Simulation summary

HISS run on CaLa3Pd2Zn4 in C2 finished: unit-cell volume = 465.8 Å³, number of atoms in the cell = 20
GGA-PBEsol run on hexagonal Al2 Ga1 In1 O6 in P-6m2 finished: unit-cell volume = 110.9 Å³, number of atoms in the cell = 10
PET-OMat-S (machine-learned potential) run on rhombohedral Al3 In2 N7 Sc2 in R3m finished: unit-cell volume (hexagonal axes) = 446.0 Å³, number of formula units Z = 3
r²SCAN run on rhombohedral Br3 Cs1 Si1 in R3m finished: unit-cell volume (hexagonal axes) = 546.6 Å³, number of formula units Z = 3
GGA-PBEsol run on Cu2ZrSTe2 in C2/m finished: unit-cell volume (Z = 4) = 540.1 Å³
PET-OMat-S (machine-learned potential) run on rhombohedral Ga4 In1 P1 Sb4 in R3m finished: unit-cell volume (hexagonal axes) = 883.3 Å³, number of atoms in the cell = 30
LDA run on Na3BS3 in C2/c finished: unit-cell volume = 539.4 Å³, number of formula units Z = 4
r²SCAN+rVV10 run on half-Heusler TiNiSb finished: unit-cell volume = 204.5 Å³, number of formula units Z = 4
r²SCAN+rVV10 run on Tl2MnSiTe4 in I-42m finished: unit-cell volume (16 atoms) = 492.7 Å³
GGA-PBE run on monoclinic Al1 In4 Sb5 in Cm finished: unit-cell volume = 705.6 Å³, number of formula units Z = 2
rev-vdW-DF2 run on tetragonal Cd1 O2 Pb1 in P4mm finished: unit-cell volume (4 atoms) = 71.36 Å³
r²SCAN+rVV10 run on monoclinic Br2 Cl1 Nd1 in Pm finished: unit-cell volume (8 atoms) = 224.9 Å³
rMS-RPBEl run on cubic Ru1 Ta1 V2 in F-43m finished: unit-cell volume = 230.7 Å³, number of atoms in the cell = 16
LDA run on rhombohedral Sb in R-3m finished: unit-cell volume (hexagonal axes) = 85.17 Å³, number of atoms in the cell = 3, volume per atom = 28.39 Å³
r²SCAN run on orthorhombic In1 Li5 Se4 in Pmmn finished: unit-cell volume = 443.8 Å³, number of formula units Z = 2
MACE-MPA-0 (machine-learned potential) run on tetragonal Ge1 O2 in I4/m finished: unit-cell volume = 284.7 Å³, number of atoms in the cell = 24, volume per atom = 11.86 Å³
GGA-PBEsol run on tetragonal Ba2 O6 Pb1 Zr1 in P4/mmm finished: unit-cell volume (Z = 1) = 151.9 Å³, volume per atom = 15.19 Å³
r²SCAN run on orthorhombic Ba4 Cr1 O5 in Cmcm finished: unit-cell volume = 782.0 Å³, number of atoms in the cell = 40
GGA-PBEsol run on monoclinic Pb2 Sn1 Te4 Zn1 in Pm finished: unit-cell volume = 288.9 Å³, number of formula units Z = 1
r²SCAN+U run on orthorhombic F4 In1 Ti1 in Cmcm finished: unit-cell volume (24 atoms) = 376.3 Å³, volume per atom = 15.68 Å³
r²SCAN run on NbTa5Mo6 in Immm finished: unit-cell volume (Z = 2) = 399.3 Å³
MACE-MPA-0 (machine-learned potential) run on KCsS in P63/mmc finished: unit-cell volume (Z = 2) = 214.8 Å³
GGA-PBEsol run on tetragonal ordered In0.5Ga0.5Bi in P-4m2 finished: unit-cell volume = 139.0 Å³, number of atoms in the cell = 4, volume per atom = 34.74 Å³
GGA-PBE run on orthorhombic Hg1 O4 Si2 in Imma finished: unit-cell volume (28 atoms) = 469.0 Å³
LDA run on hexagonal Cu1 Te1 in P63/mmc finished: unit-cell volume = 278.9 Å³, number of formula units Z = 6
r²SCAN+U run on tetragonal La2 Na2 O10 V3 in I4/mmm finished: unit-cell volume (34 atoms) = 406.0 Å³
GGA-PBEsol run on cubic Ag3 Ga1 in Pm-3m finished: unit-cell volume (4 atoms) = 65.58 Å³
GGA-PBE run on ZnHg5S6 in Pm finished: unit-cell volume = 307.7 Å³, number of atoms in the cell = 12
PET-OMat-S (machine-learned potential) run on orthorhombic Nb1 Pt1 Si1 in Pnma finished: unit-cell volume = 184.8 Å³, number of formula units Z = 4, volume per atom = 15.40 Å³
MACE-MPA-0 (machine-learned potential) run on Y2Fe3Al in P63/mmc finished: unit-cell volume (12 atoms) = 204.5 Å³
PET-MAD-S 1.6 (machine-learned potential) run on trigonal Al1 As1 Ga2 P2 in P3m1 finished: unit-cell volume (Z = 1) = 126.8 Å³
r²SCAN+rVV10 run on ThTaN3 in Pnma finished: unit-cell volume = 260.2 Å³, number of atoms in the cell = 20, volume per atom = 13.01 Å³